Computed values

DFT-r2SCAN gives MgScGa (space group P6<sub>3</sub>/mmc) a unit cell volume (6 atoms) of 115.1 Å³.

r2SCAN+rVV10 gives NbCoSi (space group F-43m) a conventional cell volume of 174.4 Å³ and a number of atoms in the cell of 12.